P-3m1 Ag2F(10-10) on F-43m AlAs(110) / r2SCAN+rVV10 with HSE06 band edges (remark: this method failed a lab check: a barrier's change between two metals on one substrate) / n-type Schottky barrier height 1.45 eV / p-type Schottky barrier height 0.530 eV
GaTe monolayer on a Cd(0001) electrode / r2SCAN+rVV10 with HSE06 band edges (remark: this method failed a lab check: a barrier's change between two contacts, against spectra) / n-type Schottky barrier height 0.329 eV / p-type Schottky barrier height 1.79 eV
Hf on InAs(110) / r2SCAN with HSE06 band edges (remark: this method failed a lab check: a barrier's change between two contacts on one III–V crystal; this method failed a lab check: a barrier's change between two nitrides or other such compounds on Si or Ge) / n-type Schottky barrier height -0.42 eV / p-type Schottky barrier height 0.67 eV
cubic Nb3Ge(100) on top of hexagonal BeO(10-10) / r2SCAN+rVV10 with HSE06 band edges (remark: this method failed a lab check: a barrier's change between two metals on one substrate) / n-type Schottky barrier height 4.84 eV / p-type Schottky barrier height 4.76 eV
Tm on AlAs(001) / r2SCAN with HSE06 band edges (remark: this method failed a lab check: a barrier's change between two contacts on one III–V crystal; this method failed a lab check: a barrier's change between two nitrides or other such compounds on Si or Ge; 4f levels left out) / n-type Schottky barrier height 0.427 eV / p-type Schottky barrier height 1.57 eV
fluorite-structured SrF2(110) covered by RuAl(110) / r2SCAN+rVV10 with HSE06 band edges / n-type Schottky barrier height 3.40 eV
tetragonal TiAl3(001) on top of cubic ScF3(100) / r2SCAN+rVV10 with HSE06 band edges (remark: this method failed a lab check: a barrier's change between two metals on one substrate) / n-type Schottky barrier height 1.58 eV / p-type Schottky barrier height 7.21 eV
InAlAs2(110)–Ti interface / r2SCAN with HSE06 band edges (remark: this method failed a lab check: a barrier's change between two contacts on one III–V crystal; this method failed a lab check: a barrier's change between two nitrides or other such compounds on Si or Ge) / n-type Schottky barrier height 0.35 eV / p-type Schottky barrier height 1.01 eV
GeSe monolayer on a VSe2 electrode / r2SCAN+rVV10 with HSE06 band edges (remark: this method failed a lab check: a barrier's change between two contacts, against spectra) / n-type Schottky barrier height 1.68 eV / p-type Schottky barrier height 0.189 eV
AlN(000-1)–Pd2As interface / r2SCAN with HSE06 band edges (remark: this method failed its lab check) / n-type Schottky barrier height 3.45 eV / p-type Schottky barrier height 2.16 eV
P4/nmm ZrS(001) on I41/a SrZnF4(001) / r2SCAN+rVV10 with HSE06 band edges (remark: this method failed a lab check: a barrier's change between two metals on one substrate) / n-type Schottky barrier height 0.741 eV / p-type Schottky barrier height 6.92 eV
cubic Ca(110) on top of rhombohedral KErTe2(10-14) / r2SCAN+rVV10 with HSE06 band edges (remark: this method failed a lab check: a barrier's change between two metals on one substrate; 4f levels left out) / n-type Schottky barrier height 0.16 eV / p-type Schottky barrier height 1.48 eV
bcc Li(110) on top of orthorhombic Zn2SnO4(010) [spinel (110)] / r2SCAN+rVV10 with HSE06 band edges (remark: this method failed a lab check: a barrier's change between two metals on one substrate) / n-type Schottky barrier height -0.20 eV / p-type Schottky barrier height 3.02 eV
monolayer WSe2 on Pb(110) / r2SCAN+rVV10 with HSE06 band edges (remark: this method failed a lab check: a barrier's change between two contacts, against spectra) / n-type Schottky barrier height 0.566 eV / p-type Schottky barrier height 1.183 eV
InP(001)–Ti interface / r2SCAN with HSE06 band edges (remark: this method failed a lab check: a barrier's change between two contacts on one III–V crystal; this method failed a lab check: a barrier's change between two nitrides or other such compounds on Si or Ge) / n-type Schottky barrier height 0.163 eV / p-type Schottky barrier height 1.17 eV; vs lab value: Ti on InP: Schottky barrier for electrons 0.51 eV ((100) face, 300 K, n-type, chemically etched surface, Au/Ti contact, I-V), Schottky barrier for holes 0.74 eV (p-type)
Fm-3m TiN(100) on Pm-3m KZnF3(100), fit 2 / r2SCAN+rVV10 with HSE06 band edges (remark: this method failed a lab check: a barrier's change between two metals on one substrate) / n-type Schottky barrier height 1.13 eV / p-type Schottky barrier height 5.24 eV